Q: What does HSE06 give for a (100) slab of trirutile iron tellurate (terminated by 3 O, with Fe2Te beneath, from the bulk band edges)?
A: The surface ionization potential (IP) is 9.18 eV.

Task: estimate the r2SCAN + SOC result for negative charge carriers (e⁻) in ordered Mg0.5Hg0.5S (P3m1).
Answer: Seebeck coefficient S at T = 600 K and doping concentration 1e+18 cm⁻³ -351 μV/K, Seebeck coefficient S at T = 600 K and doping concentration 1e+19 cm⁻³ -168 μV/K and Seebeck coefficient S at T = 600 K and doping concentration 1e+20 cm⁻³ -54 μV/K